Calculated properties

K2UMoO6 (I4/mmm) by r²SCAN+U → mean local plus induced spin moment per Mo atom 2 μ_B
AcCrO3 (Pm-3m, no. 221) by r²SCAN → mean local plus induced spin moment per Cr atom 2.93 μ_B
NbNiPt5 (P4/mmm, no. 123) by r²SCAN → mean local plus induced spin moment per Ni atom 1.78 μ_B
NaGdSe2 (R-3m, no. 166) by r²SCAN+rVV10 → mean local plus induced spin moment per Gd atom 7 μ_B
Sr2RhTiO6 (Fm-3m, no. 225) by r²SCAN → mean local plus induced spin moment per Rh atom 0.99 μ_B
Y6CrSi2S14 (P1, no. 1) by r²SCAN → mean local plus induced spin moment per Cr atom 4 μ_B
Mg6MnN5 (P63/mcm, no. 193) by r²SCAN → mean local plus induced spin moment per Mn atom 2 μ_B
TiIrAl3 (Pm-3m, no. 221) by r²SCAN (remark: With all its spins parallel, the crystal lies 34 meV per spin above this order in r2SCAN, which is far more than in the model. So its spins don't follow the model, and none of these values can be relied on) → mean local plus induced spin moment per Ti atom 1.49 μ_B
CsFeAsF6 (C2, no. 5) by r²SCAN+U → mean local plus induced spin moment per Fe atom 4 μ_B
MnGa2Al6 (P-62m, no. 189) by r²SCAN → mean local plus induced spin moment per Mn atom 2.67 μ_B
GdBr2Cl (C2/m, no. 12) by r²SCAN+rVV10 → mean local plus induced spin moment per Gd atom 7 μ_B
KCuFe(PO4)2 (P21/c, no. 14) by r²SCAN+U → mean local plus induced spin moment per Cu atom 1 μ_B, mean local plus induced spin moment per Fe atom 5 μ_B